DFT results

formula  space group  theory  result
V2IrNiSi2  R3m, no. 160  DFT-PBEsol  conventional cell volume (hexagonal axes) 258.7 Å³; number of atoms in the cell 18
Au3Si  Pm-3m, no. 221  DFT-r2SCAN  conventional cell volume (Z = 1) 68.42 Å³
NpCr2Ge2  I4/mmm  DFT-HSE06  conventional cell volume 185.9 Å³; number of atoms in the cell 10
La3CuSiSe7  P63  r2SCAN+rVV10  conventional cell volume (Z = 2) 606.2 Å³